## Lu3CP (Cmcm, #63)
HSE06 results
E_form: -0.90 eV per atom

## Na3Y(BO3)2 (P2_1/c, #14)
HSE06 results
high-frequency dielectric constant: 2.56
refractive index (RI): 1.60
optical anisotropy Δn: 0.029
reflectivity below the band gap: 0.053
electronic polarizability α_e: 11.8 Å³ per formula unit

## HfBeSi (P6_3/mmc, #194), spin-orbit: if heavy
the Boltzmann equation for a metal (on r2SCAN's electron-phonon coupling, with PBEsol's spin-orbit correction) results
phonon-limited electrical resistivity at 300 K (r2SCAN, including any spin-orbit correction): 20.41 μΩ·cm
minimum over directions of the phonon-limited resistivity ρ at 300 K (r2SCAN, with SOC correction if any): 17.50 μΩ·cm
ρ_max/ρ_min over directions (r2SCAN, SOC-corrected where applicable): 1.27
conduction-electron mean free path at 300 K calculated with r2SCAN plus any correction for spin-orbit interaction: 30.3 nm
Drude scattering time τ at 300 K: 58.9 fs
r2SCAN resistivity of a square wire of width 8 nm at 300 K, including any spin-orbit correction: 65.2 μΩ·cm

## La3Y2Sb3 (P6_3/mcm, #193)
r2SCAN+rVV10 results
PDOS(E_F) of lanthanum 5d orbitals per eV per atom of La: 0.93
PDOS(E_F) of lanthanum 4f orbitals per eV per atom of La: 0.074
PDOS(E_F) of yttrium 4d orbitals per eV per atom of Y: 1.12
PDOS(E_F) of antimony 5s orbitals per eV per atom of Sb: 0.007
PDOS(E_F) of antimony 5p orbitals per eV per atom of Sb: 0.081